DFT results

| formula | symmetry | functional | remark | ratio of bulk modulus to shear modulus | longitudinal sound velocity vL [km s⁻¹] | shear wave velocity [km s⁻¹] | average elastic wave velocity vm [km s⁻¹] | Debye temperature θD [K] | theoretical minimum κL [W/m-K] |
|---|---|---|---|---|---|---|---|---|---|
| NaCl-type ytterbium(II) selenide | - | r²SCAN+rVV10 | - | 1.30 | 3.74 | 2.31 | 2.54 | 262 | 0.56 |
| ZnCuIrTi | I-4m2 | r²SCAN | metallic, and in good metals electrons carry most of the heat | 3.23 | 4.90 | 2.29 | 2.58 | 322 | 0.92 |